Calculated properties

We ran r2SCAN on SrCaGa4O8 (Imm2) and found that its electron polaron coupling constant α is 2.58, its electron polaron binding energy is 121 meV, its polaron-renormalized electron effective mass is 0.61 m_0 and its mean polar LO phonon energy is 45 meV. When Lu(SeO3)F (P21/c) is calculated with r2SCAN, the electron polaron coupling constant α is 4.20, the electron polaron binding energy is 225 meV, the polaron-renormalized electron effective mass is 4.9 m_0, the αh is 6.09 and the mean polar LO phonon energy is 51 meV. When orthorhombic As1 Be1 P1 Sn1 (I2_12_12_1) is calculated with r2SCAN, the electron polaron coupling constant α is 0.183, the electron polaron binding energy is 6.5 meV, the polaron-renormalized electron effective mass is 0.34 m_0, the αh is 0.147, the hole-polaron binding energy Eb is 5.3 meV and the hole polaron effective mass is 0.24 m_0. We ran r2SCAN on YHfF7 (P21) and found that its electron polaron coupling constant α is 8.26, its αh is 24.2 and its mean polar LO phonon energy is 52 meV. When monoclinic F2 Li1 O8 Si2 Y3 (C2/c) is calculated with r2SCAN, the electron polaron coupling constant α is 3.59, the electron polaron binding energy is 235 meV, the polaron-renormalized electron effective mass is 2.1 m_0 and the mean polar LO phonon energy is 62 meV. When monoclinic S2 Y1 (C2/m) is calculated with r2SCAN, the electron polaron coupling constant α is 1.01, the electron polaron binding energy is 39 meV, the polaron-renormalized electron effective mass is 0.55 m_0, the αh is 1.50, the hole-polaron binding energy Eb is 59 meV and the hole polaron effective mass is 1.4 m_0. We ran r2SCAN on monoclinic Ca3 Ga2 N4 (C2/c) and found that its electron polaron coupling constant α is 0.972, its electron polaron binding energy is 61 meV, its polaron-renormalized electron effective mass is 0.33 m_0, its αh is 1.64, its hole-polaron binding energy Eb is 107 meV and its hole polaron effective mass is 1.1 m_0. When Sr3Mg2Cu2As4 (P-3m1) is calculated with r2SCAN, the electron polaron coupling constant α is 0.770, the electron polaron binding energy is 19 meV, the polaron-renormalized electron effective mass is 0.73 m_0, the αh is 0.568, the hole-polaron binding energy Eb is 14 meV and the hole polaron effective mass is 0.35 m_0. When Na3POS3 (Cmc21) is calculated with r2SCAN, the electron polaron coupling constant α is 2.98, the electron polaron binding energy is 100 meV, the polaron-renormalized electron effective mass is 1.2 m_0 and the mean polar LO phonon energy is 32 meV. We ran r2SCAN on kieserite-type MgSeO4·H2O and found that its electron polaron coupling constant α is 2.30, its electron polaron binding energy is 169 meV, its polaron-renormalized electron effective mass is 0.86 m_0, its αh is 5.87 and its mean polar LO phonon energy is 71 meV. When CsClO3 (R3m) is calculated with r2SCAN, the electron polaron coupling constant α is 7.04, the αh is 10.8 and the mean polar LO phonon energy is 24 meV. When BaSb2O4 (C2/m) is calculated with r2SCAN+rVV10 and r2SCAN, the electron polaron coupling constant α is 4.46, the electron polaron binding energy is 225 meV, the αh is 5.04, the hole-polaron binding energy Eb is 240 meV and the mean polar LO phonon energy is 46 meV. We ran r2SCAN on CaFe2O4-type BaHo2O4 and found that its electron polaron coupling constant α is 2.32, its electron polaron binding energy is 152 meV, its polaron-renormalized electron effective mass is 1.0 m_0, its αh is 4.55, its hole-polaron binding energy Eb is 309 meV and its mean polar LO phonon energy is 64 meV. When hexagonal F3 Y1 (P6_3/m) is calculated with r2SCAN, the electron polaron coupling constant α is 5.99, the αh is 7.74 and the mean polar LO phonon energy is 59 meV. We ran r2SCAN+rVV10 and r2SCAN on monoclinic ordered ZnTe0.5Se0.5 (Cm) and found that its electron polaron coupling constant α is 0.297, its electron polaron binding energy is 8.4 meV, its polaron-renormalized electron effective mass is 0.13 m_0, its αh is 0.577, its hole-polaron binding energy Eb is 16 meV and its hole polaron effective mass is 0.36 m_0. We ran r2SCAN on tetragonal Al1 O4 Sb1 (I4_1md) and found that its electron polaron coupling constant α is 1.29, its electron polaron binding energy is 114 meV, its polaron-renormalized electron effective mass is 0.42 m_0, its αh is 2.69, its hole-polaron binding energy Eb is 242 meV and its hole polaron effective mass is 2.5 m_0.